Formula  Symmetry  System  measured  Method  Result
mullite-type Bi$_{2}$Ga$_{4}$O$_{9}$(100) surface  -  terminated by Bi over GaO  -  r2SCAN  vertical relaxation of surface bismuth (negative towards the centre of the slab) -0.09 angstrom
Sc$_{5}$Ni$_{4}$Ru  #123  -  -  r2SCAN  N_3d(E$_{F}$) of Sc in states/(eV·Sc atom) 0.46; N_3d(E$_{F}$) of Ni in states/(eV·Ni atom) 0.48; N_4d(E$_{F}$) of Ru in states/(eV·Ru atom) 0.22
Pt$_{2}$Ag$_{5}$  #12  -  -  r2SCAN  elastic constant C$_{46}$ -6.8 GPa
Y2MoCrSi2C  Cm  (100) surface, ending in Y over C and, on the other side, ending in Si over Mo  -  r2SCAN  mean E$_{surf}$ 2.20 J/m^2; mean direction-averaged surface stress (tensile positive) 1.2 N/m
Y$_{3}$VO$_{5}$(OH)$_{3}$  #11  -  -  r2SCAN+U  elastic constant C$_{46}$ 7.8 GPa
BaPo  #194  temperature: 300  -  r2SCAN+rVV10  κ$_{L}$ along c at 300 K (r2SCAN-BTE) 2.96 W/(m K)
fct CoPt  -  -  -  PBEsol+DMFT  long-time d-shell moment in the paramagnet (maximum over sites) 1.229 μ_B; max. instantaneous d moment 1.784 μ_B
LiAlO$_{2}$  #92  -  LiAlO2 (phase not stated): Debye temperature = 676 K (calorimetric, low-temperature heat capacity)  AM05  v$_{L}$ 7.88 km s⁻¹; shear wave velocity 4.44 km s⁻¹; Debye temperature T$_{D}$ 667 K
In$_{6}$SnI$_{8}$  #148  -  -  r2SCAN+rVV10  ⟨q$_{Bader}$⟩(In) 0.64 e; ⟨q$_{Bader}$⟩(Sn) 0.95 e; ⟨q$_{Bader}$⟩(I) -0.60 e
Cs(NH3)NH2  Pnma  interstitial H  -  r2SCAN with HSE06 band edges  transition level ε(+/−) measured from the VBM 3.14 eV
C$_{22}$H$_{24}$O$_{2}$  #2  -  -  r2SCAN+rVV10 shifted to the HSE06 gap  absorption threshold for vertical transitions at α = 1 μm⁻¹ 3.59 eV; computed E$_{onset}$ − E$_{g}$ 0.29 eV; absorption threshold for vertical transitions at α = 10 μm⁻¹ 3.90 eV; direct optical absorption coefficient α at λ = 589 nm 0.00 per μm; limiting efficiency of a 0.5-micrometre-thick solar cell based on the direct absorption spectrum 1.0 %
Cs$_{4}$NaCr$_{3}$Br$_{12}$  #229  -  -  r2SCAN+U+rVV10  mean atoms-in-molecules (AIM) basin volume for Cs 36.3 Å^3; mean atoms-in-molecules (AIM) basin volume for Na 8.9 Å^3; mean atoms-in-molecules (AIM) basin volume for Cr 11.5 Å^3; mean atoms-in-molecules (AIM) basin volume for Br 35.1 Å^3
RaSrCdSb$_{2}$(110) surface  #36  9.4 Å film  -  PBEsol  E$_{surf}$ 0.71 J/m^2
Ca$_{2}$CuAu$_{3}$Ga$_{4}$  #115  -  -  r2SCAN  ⟨q$_{Bader}$⟩(Ca) 1.45 e; ⟨q$_{Bader}$⟩(Cu) -0.25 e; ⟨q$_{Bader}$⟩(Au) -1.24 e; ⟨q$_{Bader}$⟩(Ga) 0.26 e
Rb$_{2}$SnO$_{2}$  #19  -  -  r2SCAN  largest component of the Pockels tensor 0.64 pm/V; largest product of the cubed refractive index and the Pockels coefficient 4.31 pm/V; maximum electro-optic figure of merit n³r/ε (ε along the field) 0.63 pm/V
Zr3IrC  Cmcm  -  -  r2SCAN  imaginary part of the interband dielectric function at 0.5 eV 77; imaginary part of the interband dielectric function at 0.75 eV 45; imaginary part of the interband dielectric function at 1 eV 36; imaginary part of the interband dielectric function at 1.25 eV 32; imaginary part of the interband dielectric function at 1.5 eV 26; imaginary part of the interband dielectric function at 2 eV 20